DFT results

formula & symmetry & case & functional & remark & result \\
\hline
monoclinic ordered Zr$_{0.5}$Ti$_{0.5}$CrGe & P2$_1$/m & double counting: fixed, bands: r2scan, kelvin: 600 & r2SCAN+DMFT at 600 K with a fixed double counting & - & magnetic-ion character at the poorer band edge in DMFT, set to 0 if gapless or if a wide band determines the gap 0.00 % \\
hexagonal ScAlCO & P6$_3$mc & (10$\bar{1}$0) face, top layer half a plane of Al$_2$O$_2$, then ScC & r2SCAN & - & surface formation energy 1.6 J m-2 \\
orthorhombic ordered RbTa$_{0.5}$Nb$_{0.5}$O$_3$ & Imm2 & +1.12% shear strain between [010] and [100] & WC & doubtful & directionally averaged hole effective mass (harmonic mean) 1.583 m₀ \\
zincite (ZnO) & - & Ga$_{Zn}$-Sn$_{Zn}$ & r2SCAN & - & binding energy E$_b$ for (Ga$_{Zn}$-Sn$_{Zn}$)$^{•••}$ from Ga$_{Zn}^{•}$ + Sn$_{Zn}^{••}$ (positive if bound) -0.82 eV \\
monoclinic In$_3$AlN$_3$As & Cm & - & r2SCAN & without LO-TO splitting & highest phonon wavenumber at q = 0 (without LO–TO splitting) 641 cm⁻¹ \\
Y6InSe3S2 & C2/m & - & r2SCAN & - & optical absorption per unit volume of a small spherical particle in water between 400 and 700 nm 32 μm²/μm³; optical absorption per unit volume of a small spherical particle in water between 700 and 1350 nm 11 μm²/μm³ \\
ZrO2 & - & Fe migration by the interstitial mechanism, monoclinic, charge 0, unpaired electrons: 2 & r2SCAN & this method missed its lab check & activation energy for migration in the (1 0 0) plane 2.19 eV \\
layered perovskite Sr$_2$MoO$_4$ & I4/mmm & (101) face & r2SCAN & - & work function φ 2.6 eV \\
monoclinic Sr$_2$BiPtO$_6$ & C2/m & - & r2SCAN & - & E(VB) − E(VB−1) in the spin channel of the valence-band maximum 0.00 eV \\
monoclinic FrTaCl$_6$ & C2/c & - & r2SCAN+rVV10 & - & ΔE$_{hull}$ 0.0 meV per atom; ρ 4.42 g/cm³; formation energy E$_f$ calculated with spin–orbit coupling (SOC) -1.907 eV atom⁻¹ \\
amorphous boron aluminum silicon oxide (Al/(B+Al+Si) = 0.33, Si/(B+Al+Si) = 0.33) & - & - & r2SCAN+rVV10 & a learned potential made the glass & mass density 2.319 g/cm³; modulus of elasticity 62.596 GPa; average cation coordination number 3.768; average nearest-neighbor bond length 1.610 Å; formation energy E$_f$ -2.862 eV atom⁻¹ \\
tetragonal SrCa$_2$SbN & P4/mmm & at 300 K & r2SCAN & - & size of cubic forces relative to harmonic forces in per cent for classical thermal motion 14; four-phonon percentage of the total scattering rate of heat-carrying phonons 15; percentage contribution of tunneling to thermal conductivity 4 \\